Computed values

Calculations on Ca2PbI6 (P-31m) with PBEsol+D3(BJ) yield a cell volume of 333.1 Å³, a number of atoms in the cell of 9 and a volume per atom of 37.01 Å³.

Calculations on Ti2Fe4SnC (P4/mmm) with PET-MAD-S 1.6 (machine-learned potential) yield a cell volume (Z = 1) of 93.35 Å³.

With r2SCAN, we obtain for In4PN3 (P-43m) a cell volume (8 atoms) of 143.0 Å³.

With r2SCAN, we obtain for Zr2Mo3Si4 (P21/c) a cell volume of 281.2 Å³ and a number of atoms in the cell of 18.